MgCdO2 in R-3m, rhombohedral | Boltzmann equation in r2SCAN | fractional contribution of intermode tunnelling to κph at T = 300 K from the phonon Boltzmann equation in r2SCAN: 3.80 % | highest-to-lowest directional ratio of lattice thermal conductivity κl at 300 K obtained by solving the BTE with r2SCAN force constants: 1.12 | lattice thermal conductivity along the least conductive direction at 300 K (BTE, r2SCAN): 8.10 W/m·K | average phonon linewidth-to-frequency ratio at 300 K from the Boltzmann transport equation with r2SCAN: 2.55 % | lattice thermal conductivity (κxx + κyy + κzz)/3 at 300 K (r2SCAN, BTE): 8.73 W/m·K
Pd2Cu2Sb in R-3m, rhombohedral | r2SCAN meta-GGA | Sb 5p electron count per atom (filled states): 3.5 | occupied Sb 5p band centre relative to EF: -4.80 eV
Cs2AgLuBr6 in Fm-3m, cubic | r2SCAN+rVV10 | heat of formation: -1.80 eV/atom
Sc4GeSeS2 in P2/m | r2SCAN meta-GGA | plasma energy: 4.10 eV | r.m.s. Fermi speed: 5.83 ×10⁵ m/s | bulk resistivity × electron mean free path: 17.8 ×10⁻¹⁶ Ω m² | minimum unscreened plasma frequency: 3.66 eV | plasma frequency along the direction where it is highest: 4.47 eV | product of bulk resistivity and mean free path (ρ0λ) along the optimal axis: 15.9 ×10⁻¹⁶ Ω m²
V2NiRh5 in I4/mmm, tetragonal | r2SCAN meta-GGA | average volume of vanadium atoms by Bader partitioning: 9.2 Å3 | average volume of nickel atoms by Bader partitioning: 11.4 Å3 | average volume of rhodium atoms by Bader partitioning: 15.0 Å3
marcasite-type ruthenium diantimonide in Pnnm, orthorhombic | r2SCAN meta-GGA | heat capacity per unit mass at 300 K: 0.208 J g⁻¹ K⁻¹
Sc2Mg2IrIn6 in P4/mmm | r2SCAN meta-GGA | optical absorption per unit volume of a small spherical particle in water between 400 and 700 nm: 16 μm²/μm³ | optical absorption per unit volume of a small spherical particle in water between 700 and 1350 nm: 4.8 μm²/μm³
Rh0.75Pt0.25 in Fm-3m, cubic, randomly mixed alloy | r2SCAN meta-GGA | mean nearest-neighbour Pt–Pt distance: 2.73 angstrom | mean separation between nearest-neighbor platinum and rhodium atoms: 2.72 angstrom | mean nearest-neighbour Rh–Rh distance: 2.70 angstrom
MgCu3 in Pm-3m, cubic, (221) facet | r2SCAN meta-GGA | surface energy σ: 1.34 J/m2
Zn4TeSe2S in I-42m, tetragonal | r2SCAN shifted to the HSE06 gap | static refractive index n(0): 2.50 | electronic part of the relative permittivity (εel): 6.27 | optical constant n at 589 nm: 2.68 | Δn(λ → ∞): 0.003 | Δn at 589 nm: 0.015 | direct-transition absorption onset at α = 1 × 10⁴ cm⁻¹: 2.50 eV
Mn3Al4 in I4/mmm | TASK | magnetic moment per atom: 1.38 μB/atom
MgGeTe2 in R-3m, rhombohedral, nitrogen substituting for tellurium | r2SCAN+rVV10 with HSE06 band edges | (-/0) level relative to the valence band maximum: 0.00 eV | (-/0) level's depth below the conduction band minimum: 0.63 eV